Calculated properties

## Ga2NP [P3m1]
PBE+D3(BJ) results
conventional cell volume (8 atoms): 117.4 Å³
volume per atom: 14.68 Å³

## Ca4SbAsO [I4mm]
r2SCAN results
cell volume: 340.2 Å³
number of atoms in the cell: 14
volume per atom: 24.30 Å³

## HfWO5 [I4mm]
PBE results
unit cell volume: 275.4 Å³
number of formula units Z: 2
volume per atom: 19.67 Å³

## Sc4Co2NiZn [R-3m]
HSE03 results
unit cell volume (hexagonal axes): 383.7 Å³
number of atoms in the cell: 24
volume per atom: 15.99 Å³

## Si2CGe [P3m1]
MS1 results
conventional cell volume (12 atoms): 183.1 Å³
volume per atom: 15.26 Å³

## Al6AsN5 [P31m]
r2SCAN results
unit-cell volume: 142.6 Å³
number of formula units Z: 1

## YGaMoO6 [P2_1/c]
r2SCAN results
cell volume V: 447.5 Å³
number of atoms in the cell: 36
volume per atom: 12.43 Å³

## PdPtGe [Amm2]
PET-MAD-S 1.6 (machine-learned potential) results
unit cell volume: 275.9 Å³
number of formula units Z: 6

## rock-salt cesium chloride [Fm-3m]
PBEsol results
cell volume V: 328.7 Å³
number of atoms in the cell: 8

## Mn4HTe2Br3 [P3m1]
r2SCAN+rVV10 results
cell volume V (10 atoms): 249.0 Å³
volume per atom: 24.90 Å³

## C14 TiCr2 [P63/mmc]
HISS results
cell volume V (12 atoms): 153.8 Å³
volume per atom: 12.81 Å³

## wurtzite ZnO [P63mc]
r2SCAN-L results
conventional cell volume (Z = 2): 48.07 Å³

## H2AlCl5 [P1]
rVV10 results
unit cell volume: 179.7 Å³
number of atoms in the cell: 8

## BaCaBi4O8 [R3m]
r2SCAN results
unit cell volume (hexagonal axes): 769.4 Å³
number of formula units Z: 3
volume per atom: 18.32 Å³

## Ti4C [Pm-3m]
HSE06 results
volume of the conventional unit cell: 74.39 Å³
number of atoms in the cell: 5

## Rb2LaYTe4 [P2/m]
MS1 results
unit cell volume: 321.9 Å³
number of atoms in the cell: 8

## AgAlSe2 [R-3m]
TM results
unit cell volume (hexagonal axes): 270.4 Å³
number of atoms in the cell: 12
volume per atom: 22.53 Å³

## dolomite CaMgC2O6
PET-OMat-S (machine-learned potential) results
cell volume (hexagonal axes, 30 atoms): 331.7 Å³
volume per atom: 11.06 Å³

## CsUHfTe5 [Pmma]
PET-OMat-S (machine-learned potential) results
unit cell volume: 586.0 Å³
number of atoms in the cell: 16
volume per atom: 36.62 Å³

## Al2AsP [P-4m2]
r2SCAN results
volume of the conventional unit cell (4 atoms): 86.72 Å³

## Cr4CN2Cl2 [P-3m1]
r2SCAN+rVV10 results
volume of the unit cell: 107.7 Å³
number of formula units Z: 1

## RhClI2 [C2/m]
MACE-MPA-0+D3(BJ) (machine-learned potential) results
unit cell volume (Z = 4): 460.9 Å³
volume per atom: 28.81 Å³

## In2TeSe [Cm]
rev-vdW-DF2 results
conventional cell volume: 792.2 Å³
number of atoms in the cell: 24

## HfZr3Se8 [C2/m]
PBE results
volume of the conventional unit cell: 536.5 Å³
number of formula units Z: 2

## CoPtZn2 [Fm-3m]
r2SCAN results
unit cell volume: 212.5 Å³
number of formula units Z: 4

## Sr2Mn2NCl5 [P-42_1m]
r2SCAN+U+rVV10 results
cell volume V: 479.4 Å³
number of formula units Z: 2

## MgCd4Te5 [I-4]
PBEsol results
cell volume V (20 atoms): 679.9 Å³
volume per atom: 34.00 Å³

## Ni10Ir5OsTe32 [C2]
r2SCAN results
conventional cell volume (Z = 2): 2340 Å³

## Rb8Au3Br4Cl [R-3m]
r2SCAN+rVV10 results
unit-cell volume (hexagonal axes, 48 atoms): 1898 Å³
volume per atom: 39.55 Å³

## Zr2BAs [Cmcm]
PET-OMat-S (machine-learned potential) results
volume of the conventional unit cell: 271.2 Å³
number of atoms in the cell: 16

## Zn4SSe3 [P-4m2]
PET-MAD-S 1.6 (machine-learned potential) results
unit cell volume (8 atoms): 175.3 Å³

## BiCu8In7Se8S8 [C2]
r2SCANh results
volume of the conventional unit cell (Z = 2): 1483 Å³